1. RbBiZr2O6 (P4/mmm): DFT-PBE volume of the conventional unit cell (Z = 1) 145.3 Å³, volume per atom 14.53 Å³
2. Gd2IrO5 (P21): DFT-r2SCAN volume of the conventional unit cell 404.8 Å³, number of formula units Z 4
3. rhombohedral BiRbSTe (R3m, No. 160): PET-OMat-S+D3(BJ) (machine-learned potential) volume of the conventional unit cell (hexagonal axes, Z = 3) 394.0 Å³
4. orthorhombic SnSi<sub>7</sub> (Cmcm, No. 63): r²SCAN+rVV10 volume of the conventional unit cell 686.1 Å³, number of formula units Z 4, volume per atom 21.44 Å³
5. cubic SnCoCe<sub>3</sub> (Pm-3m, No. 221): PET-OMat-S (machine-learned potential) volume of the conventional unit cell (5 atoms) 135.2 Å³, volume per atom 27.05 Å³
6. rhombohedral PbGeSi<sub>4</sub>N<sub>8</sub> (R3m, No. 160): TPSS volume of the conventional unit cell (hexagonal axes, Z = 3) 411.9 Å³
7. orthorhombic WZrPBr (Pmm2, No. 25): PET-OMAD-S (machine-learned potential) volume of the conventional unit cell (Z = 1) 95.47 Å³
8. monoclinic AcCs<sub>3</sub>F<sub>6</sub> (P2<sub>1</sub>/c, No. 14): DFT-r2SCAN volume of the conventional unit cell 526.6 Å³, number of formula units Z 2
9. tetragonal copper(II) chromite (CuCr<sub>2</sub>O<sub>4</sub>) (I4<sub>1</sub>/amd, No. 141): r²SCAN+rVV10 volume of the conventional unit cell (Z = 4) 278.0 Å³, volume per atom 9.930 Å³
10. tetragonal Ba<sub>2</sub>SeS (P4/mmm, No. 123): revTPSS volume of the conventional unit cell (4 atoms) 139.1 Å³, volume per atom 34.79 Å³
11. β′-lithium nickel phosphate: r²SCAN+U volume of the conventional unit cell (28 atoms) 267.4 Å³, volume per atom 9.550 Å³
12. orthorhombic HfAl<sub>2</sub>CaO<sub>6</sub> (Imm2, No. 44): PET-OMAD-S (machine-learned potential) volume of the conventional unit cell (Z = 2) 197.9 Å³